Computed values

CrIr3Rh2 in Amm2 by DFT-PBEsol => volume of the unit cell (12 atoms) 161.4 Å³
barite-type strontium sulphate by r²SCAN0 => unit cell volume 303.8 Å³, number of formula units Z 4
dipotassium disulfide (KS) in #194 by DFT-r2SCAN => unit cell volume 240.6 Å³, number of atoms in the cell 8
Pb₃SnK₄Br₁₂ in #87 by MACE-MPA-0+D3(BJ) (machine-learned potential) => conventional cell volume (Z = 2) 1502 Å³
Mg9S8F2 in R-3m by DFT-PBE => unit cell volume (hexagonal axes) 954.2 Å³, number of formula units Z 3
OsFr₃O₄ in #139 by DFT-r2SCAN => volume of the unit cell (Z = 2) 394.9 Å³
MgLaNi2Al2 in P-3m1 by MACE-MPA-0 (machine-learned potential) => volume of the conventional unit cell (6 atoms) 111.6 Å³
ZnKRbGe in #38 by SevenNet-0+D3(BJ) (machine-learned potential) => conventional cell volume 503.4 Å³, number of formula units Z 4
MoVS₄ in #2 by r²SCAN+rVV10 => unit cell volume 105.0 Å³, number of formula units Z 1, volume per atom 17.50 Å³
TaTi2Al6 in C222 by DFT-r2SCAN => volume of the unit cell (Z = 2) 298.9 Å³, volume per atom 16.61 Å³
Ir4CuAuZn6 in P2/m by PET-MAD-S 1.6 (machine-learned potential) => conventional cell volume (12 atoms) 163.2 Å³
TaAlBiKO₆ in #99 by MACE-MPA-0 (machine-learned potential) => conventional cell volume (10 atoms) 122.9 Å³
CdKP in #194 by DFT-r2SCAN => cell volume (Z = 2) 166.5 Å³, volume per atom 27.75 Å³
CsFeOHF₃ in #62 by DFT-r2SCAN => unit cell volume 398.2 Å³, number of formula units Z 4, volume per atom 14.22 Å³
MnZn2N3 in Cmc21 by DFT-r2SCAN (remark: not the ground state) => unit cell volume 268.6 Å³, number of atoms in the cell 24
Ir₆Hf₃MnMg₂ in #71 by DFT-HSE06 => volume of the unit cell 381.6 Å³, number of formula units Z 2, volume per atom 15.90 Å³
epsilon-iron monosilicide in #198 by SevenNet-0 (machine-learned potential) => unit cell volume 88.05 Å³, number of atoms in the cell 8
CaAs₂ in #11 by DFT-r2SCAN => volume of the conventional unit cell (6 atoms) 138.6 Å³
Zn3Se2Te in P3m1 by optPBE-vdW => unit cell volume 155.4 Å³, number of formula units Z 1, volume per atom 25.91 Å³
CeB₂O₄F in #61 by r²SCAN+U => unit cell volume (Z = 8) 752.0 Å³
AlInN₂ in #122 by DFT (LDA) => cell volume 199.4 Å³, number of formula units Z 4, volume per atom 12.47 Å³
ε-indium(II) selenide by PET-OMAD-S+D3(BJ) (machine-learned potential) => cell volume (8 atoms) 218.6 Å³
PTeO₃F₃ in #14 by DFT-r2SCAN => unit cell volume 475.5 Å³, number of formula units Z 4
NbCo2 in Cmcm by MACE-MPA-0 (machine-learned potential) => unit cell volume 308.3 Å³, number of atoms in the cell 24